Simulation summary

Formula & Symmetry & Theory & Remark & E − E(Fm$\bar{3}$m ordering) [meV per atom] \\
\hline
PtNiAl2 & Pm-3m & DFT (r2SCAN) & doubtful & 20.86 \\